We ran r2SCAN+rVV10 on Sb(0001) on WB(112) (α-MoB structure) and found that its work of separation is 1.22 J/m², its work of adhesion (at most twice the metal's surface energy) is 0.60 J/m², its contact angle is 0 degrees and its spacing is 2.30 Å.
When R3m ZrCl2(0001) on Cmc21 Si2N2O(010) is calculated with r2SCAN+rVV10, the work of separation is 0.23 J/m², the shortest distance across is 3.10 Å and the interface dipole is -0.27 eV.
When Fm-3m HoS(100) on R-3m RbHoS2(10-11) is calculated with r2SCAN+rVV10 (remark: this method failed a lab check: work of separation), the work of separation is 0.49 J/m².
We ran r2SCAN+rVV10 on a Sc2O2S(0001)/ScAlN2(100) [wurtzite (11-20)] stack and found that its work of separation is 1.93 J/m², its shortest distance across is 1.80 Å and its interface dipole is -0.613 eV.
When NiAl(110) bonded to TaN-terminated Ta2N(11−21) is calculated with r2SCAN+rVV10, the work of separation is 3.49 J/m², the work of adhesion (at most twice the metal's surface energy) is 3.49 J/m² and the spacing is 2.14 Å.
We ran r2SCAN+rVV10 on a WB(001)/cubic SrZrO3(100) stack (remark: this method failed a lab check: work of separation) and found that its work of separation is 1.49 J/m².
When Pt(001) on Ga2O3(0001) (corundum structure) is calculated with r2SCAN+rVV10 (remark: this method failed a lab check: a work of adhesion's change between two substrates), the work of separation is 1.53 J/m², the work of adhesion (at most twice the metal's surface energy) is 1.53 J/m² and the contact angle is 113 degrees.
When Re(0001) on MgWO4(010) (wolframite structure) is calculated with r2SCAN+rVV10 (remark: this method failed a lab check: a work of adhesion's change between two substrates), the work of separation is 1.07 J/m², the work of adhesion (at most twice the metal's surface energy) is 1.07 J/m² and the contact angle is 132 degrees.
We ran r2SCAN+rVV10 on a Ba2ZrO4(001)/YSF(10-10) stack and found that its work of separation is 0.66 J/m², its shortest distance across is 2.12 Å and its interface dipole is -1.90 eV.
When Cu(001) bonded to YVO4(110) is calculated with r2SCAN+rVV10 (remark: this method failed a lab check: a work of adhesion's change between two substrates), the work of separation is 0.840 J/m², the work of adhesion (at most twice the metal's surface energy) is 0.840 J/m² and the contact angle is 126 degrees.
When P42/nmc HfO2(100) on F-43m DyNiSb(110) is calculated with r2SCAN+rVV10, the work of separation is 1.99 J/m², the shortest distance across is 2.07 Å and the interface dipole is -1.36 eV.
We ran r2SCAN+rVV10 on P63/mmc Tl(0001) on P-31c Ti3O(0001) and found that its work of separation is 2.29 J/m², its shortest distance across is 2.83 Å and its contact potential is -0.880 eV.